DFT results

When the (10-11) rhombohedral Sc2Ag2C surface [R-3m] (11.2 Å slab) is calculated with HSE06 (remark: doubtful: it includes the strain energy of another functional's geometry), the γ_surf is 1.11 J m-2.
When the (100) monoclinic Ba2Cu3VS6 surface [C2/c] (terminated by Ba over 3 S) is calculated with r²SCAN, the outward relaxation of surface Ba atoms relative to the slab center is -0.68 angstrom.